DFT results

We ran r²SCAN+rVV10 on MgB4 (No. 62) and found that its unit cell volume (Z = 4) is 177.2 Å³ and its volume per atom is 8.860 Å³.
When Zn2SnPbAs2Sb2 (No. 1) is calculated with r2SCAN, the unit cell volume is 465.2 Å³, the number of formula units Z is 2 and the volume per atom is 29.07 Å³.
When Nb2AsP (No. 44) is calculated with PET-MAD-S 1.6 (machine-learned potential), the unit cell volume (8 atoms) is 134.1 Å³.
When DyReB2 (No. 62) is calculated with r2SCAN, the unit cell volume is 201.0 Å³ and the number of atoms in the cell is 16.
When Au2CuSnTe4 (No. 121) is calculated with PBEsol, the unit cell volume (16 atoms) is 473.5 Å³ and the volume per atom is 29.60 Å³.
We ran r2SCAN on Mg4Cu2In5 (P2/m) and found that its unit cell volume is 226.8 Å³ and its number of formula units Z is 1.
We ran r2SCAN on HfPo2O6 (No. 136) and found that its unit cell volume (Z = 2) is 261.7 Å³ and its volume per atom is 14.54 Å³.
We ran PBEsol on BaSiF6 (No. 166) and found that its unit cell volume (hexagonal axes, Z = 3) is 309.8 Å³ and its volume per atom is 12.91 Å³.
When CdSb2O6 (No. 162) is calculated with r²SCAN+rVV10, the unit cell volume is 114.2 Å³ and the number of atoms in the cell is 9.
When Pb3SeTe2 (Immm) is calculated with rev-vdW-DF2, the unit cell volume (Z = 2) is 410.1 Å³ and the volume per atom is 34.18 Å³.
We ran PBE+D3(BJ) on NbWS4 (No. 8) and found that its unit cell volume (Z = 2) is 213.2 Å³.
When hexagonal Dy(OH)3 is calculated with r²SCAN+rVV10, the unit cell volume is 117.9 Å³ and the number of formula units Z is 2.
We ran BLYP on NiAl4 (No. 166) and found that its unit cell volume (hexagonal axes) is 236.4 Å³ and its number of formula units Z is 3.
When ZrTiO4 (No. 31) is calculated with PBEsol, the unit cell volume is 224.8 Å³, the number of atoms in the cell is 12 and the volume per atom is 18.73 Å³.
We ran PBEsol on FePdSb4 (No. 14) and found that its unit cell volume (Z = 2) is 254.2 Å³.
When CuScI4 (No. 12) is calculated with r²SCAN+D4, the unit cell volume (24 atoms) is 820.3 Å³.
We ran HSE06 on CoZnSn2O6 (No. 146) and found that its unit cell volume (hexagonal axes, Z = 3) is 342.0 Å³ and its volume per atom is 11.40 Å³.
When TlPbI3 (No. 63) is calculated with vdW-DF-cx, the unit cell volume is 799.4 Å³, the number of atoms in the cell is 20 and the volume per atom is 39.97 Å³.
When HfPo (Fm-3m) is calculated with PET-MAD-S 1.6 (machine-learned potential), the unit cell volume is 217.5 Å³ and the number of formula units Z is 4.
We ran r2SCAN on Na3YSi2O7 (P63) and found that its unit cell volume (Z = 6) is 1054 Å³.
We ran PET-MAD-S 1.6 (machine-learned potential) on RaBaSrSe3 (C2/m) and found that its unit cell volume (Z = 4) is 857.4 Å³ and its volume per atom is 35.72 Å³.
When Ga3AlO6 (Cm) is calculated with GFN1-xTB (tight binding), the unit cell volume (20 atoms) is 221.1 Å³.
We ran r²SCAN-L on ZrGaTl2 (No. 139) and found that its unit cell volume (8 atoms) is 178.2 Å³ and its volume per atom is 22.27 Å³.
When Hf3TeSe6 (No. 11) is calculated with r²SCAN+rVV10, the unit cell volume (20 atoms) is 508.8 Å³.